cubic Gd3In5O12 (Ia-3d), ion: O, by: vacancy, directions: 3 by BEEF-vdW (on a learned potential's structures, which DFT didn't relax again where its forces were small, with any size correction from that potential's own relaxations) (remark: here with no correction for the supercell's size) -> 3D O vacancy migration barrier 0.55 eV